Calculated properties

crystal & space group & case & theory & remark & result \\
\hline
ScAlO3(100) [Pnma] with a TmAu(110) [Pm-3m] overlayer & - & - & r2SCAN+rVV10 & this method failed a lab check: work of separation & work of separation 2.25 J/m² \\
tetragonal ordered ZnTe0.5Se0.5 & P-4m2, No. 115 & N incorporated on the Te sublattice, under the most favorable growth conditions for the defect & r2SCAN+rVV10 with HSE06 band edges & - & formation energy with Fermi level at valence band top (charge 0) 2.39 eV; formation energy with Fermi level at valence band top (charge -1) 2.46 eV \\
monoclinic Sc6InAs2Se3 & C2/m, No. 12 & - & r2SCAN & - & permittivity at 633 nm (ε1) 1.7; permittivity at 633 nm (ε2) 11 \\
Co3SnB & Pm-3m & - & r2SCAN & - & magnetisation 0.57 T; spin polarisation at Fermi level -14 % \\
Na14Mg2Te9 & P-3 & interstitial H, in the growth that favours it most & r2SCAN+rVV10 with HSE06 band edges & - & formation energy with Fermi level in mid gap 1.99 eV \\
orthorhombic V5Cu & Cmmm, No. 65 & - & r2SCAN & without LO-TO splitting & top optical phonon 279 cm-1 \\
RuB & P-6m2 & - & PET-OMAD-S (machine-learned potential) & - & volume 10 Å³/atom \\
tetragonal ErCo2B2 & I4/mmm, No. 139 & (001)-oriented surface, Er termination above B & r2SCAN & - & work function 3.4 eV \\
Cu2MgSnTe4 & I-42m & Te vacancy, in the growth that favours it most & r2SCAN+rVV10 with HSE06 band edges & further charges may be stable & formation energy with Fermi level at valence band top (charge 0) 1.65 eV \\
amorphous 48Ta2O5–14.6Al2O3–29.3ZrO2–8.1BaO (mol%) & - & - & r2SCAN+rVV10 & a learned potential made the glass & electronic dielectric constant 4.01; static dielectric constant 17.8 \\
orthorhombic La6Cu3Ni & Amm2, No. 38 & +1% [010] uniaxial strain & PBEsol & - & lowest optical phonon at the zone centre (negative if imaginary) -36.41 cm⁻¹ \\
Hf5IrBi2 & I4/mcm & - & r2SCAN+rVV10 & - & volume 21 Å³/atom \\
MoTe2(0001) [P63/mmc] with a TiAl(101) [P4/mmm] overlayer & - & - & r2SCAN+rVV10 & this method failed a lab check: work of separation & work of separation 0.93 J/m² \\
monoclinic HoNbO4 & C2/c, No. 15 & T/K = 600 & r2SCAN & - & frequency below which heat is carried in 100 nm grains (50%) 83 cm-1; frequency below which heat is carried in 100 nm grains (90%) 411 cm-1 \\
triclinic C7H17EuO11 & P-1, No. 2 & - & r2SCAN+rVV10 & - & electron density of states mass 14 m_e; effective density of conduction states at 300 K 1.3e+21 per cm³; distance to the next conduction band of its spin 0.00 eV; distance to the conduction bottom of the other spin 3.86 eV; hole mass within layers 42 m_e; hole density of states mass 15 m_e \\
orthorhombic Ba2ScBiSn2O9 & Cmmm, No. 65 & - & revTPSS & - & mean electron mass 0.56 m_e \\
orthorhombic Y2NiRuGa4 & Amm2, No. 38 & - & r2SCAN & - & mean Bader charge (Y) 1.66 e; mean Bader charge (Ni) -0.87 e; mean Bader charge (Ru) -1.26 e; mean Bader charge (Ga) -0.30 e \\
Rb2PtH4 & P42/mnm & electrons & r2SCAN with spin–orbit coupling & - & Seebeck coefficient at 300 K (doping 1e+18 per cm³) -620 μV/K; Seebeck coefficient at 300 K (doping 1e+19 per cm³) -422 μV/K; Seebeck coefficient at 300 K (doping 1e+20 per cm³) -233 μV/K; Seebeck coefficient at 300 K (doping 1e+21 per cm³) -80 μV/K \\
monoclinic K2BiInS4 & P2/m, No. 10 & - & r2SCAN+rVV10 & - & energy above hull 22 meV/atom; cohesive energy 3.45 eV/atom; density 4.35 g/cm³; formation energy with spin-orbit coupling -0.990 eV/atom \\
La5ScAg4 & P4/mmm & - & r2SCAN & - & bulk modulus 50 GPa \\
PbBi4Ta2O11Te & P21 & - & r2SCAN & - & energy of formation -1.9 eV/atom \\
C18H20N4O8 & P-1 & - & r2SCAN+rVV10 & - & elastic constant (C45) -2.6 GPa; elastic constant (C46) -1.4 GPa; elastic constant (C56) 4.5 GPa \\
orthorhombic CsK2I2Br & Cmmm, No. 65 & - & r2SCAN+D4 & - & energy of mixing from CsK2Br3 and CsK2I3 in the I4/mmm structure 21.45 meV/atom \\
a-Sb9As7Se84 & - & - & r2SCAN+rVV10 & a learned potential made the glass; its conductivities tend to be high & Cahill-Pohl minimum thermal conductivity at 300 K 0.23 W/(m K); Cahill-Pohl minimum thermal conductivity at high temperature 0.23 W/(m K); longitudinal speed of sound 1.98 km/s; transverse speed of sound 1.02 km/s \\
SrZnOTe & P63mc & - & r2SCAN & - & rms displacement along one axis at 298 K (Sr) 0.100 Å; rms displacement along one axis at 298 K (Zn) 0.110 Å; rms displacement along one axis at 298 K (O) 0.104 Å; rms displacement along one axis at 298 K (Te) 0.099 Å \\
CrB-type ZrSi & - & -2% [001] uniaxial strain & LDA & - & density of states within about 0.2 eV of the Fermi level 0.272 states/eV per atom; mean Fermi velocity 4.931 10⁵ m/s \\
orthorhombic Cu2SiS2Te & Imm2, No. 44 & - & r2SCAN & - & lowest optical phonon at the zone centre (negative if imaginary) 70.63 cm⁻¹ \\
K2RhN2 & P-3m1 & - & r2SCAN & - & unscreened plasma energy of free electrons 4.61 eV; least unscreened plasma energy over polarisations 0.61 eV; lowest plasmon 3.83 eV; interband onset 1.99 eV; width of clear window above plasmon 0.06 eV; sunlight absorbed by an opaque piece 56 % \\
orthorhombic MoPd2Pt3 & Cmmm, No. 65 & - & r2SCAN & - & bulk modulus 250 GPa \\
Cu2O(110) [Pn-3m] with a Pt(111) [Fm-3m] overlayer & - & - & r2SCAN+rVV10 & - & shortest distance across 2.21 Å \\
orthorhombic BaAgCuSe2 & Cmme, No. 67 & - & r2SCAN+rVV10 & - & electron mass (along c) 0.34 m_e; electron mass (along a) 0.39 m_e; electron mass (along b) 2.8 m_e \\
BaMg2Sb2 & P-3m1 & electrons & r2SCAN with spin–orbit coupling & The undoped crystal's own electrons and holes change the coefficient by 10 μV/K or more up to 10¹⁸ per cm³ at 900 K, and the second set's often at heavier doping and lower temperature too. Those values hang on the gap, and on giving electrons and holes the same relaxation time. r2SCAN usually makes a gap too narrow. HSE06 gives these bands a gap of 1.14 eV & Seebeck coefficient at 900 K (doping 1e+18 per cm³) -619 μV/K; Seebeck coefficient at 900 K (doping 1e+19 per cm³) -469 μV/K; Seebeck coefficient at 900 K (doping 1e+20 per cm³) -275 μV/K; Seebeck coefficient at 900 K (doping 1e+21 per cm³) -103 μV/K \\